First-principles data

[r2SCAN+rVV10] amorphous B66Zr16Al13Si5 oxynitride with 38% N (remark: a learned potential made the glass): P-wave velocity VP = 6.54 km s⁻¹, transverse sound velocity vt = 3.47 km s⁻¹
[rev-vdW-DF2] rock-salt quicklime (Fm-3m): compressional wave velocity vp = 8.03 km s⁻¹, vT = 4.86 km s⁻¹, θD = 667 K [measured: longitudinal speed of sound 8.12 km/s (rock salt, polycrystal), transverse speed of sound 4.905 km/s (300 K, isotropic average from elastic moduli), Debye temperature 654 K (lime, polycrystal, 298 K, from elastic constants, 98% dense)]
[r2SCAN+rVV10] amorphous Si54Mg40B6 oxynitride with 35% N (remark: a learned potential made the glass): P-wave velocity VP = 7.72 km s⁻¹, transverse sound velocity vt = 4.32 km s⁻¹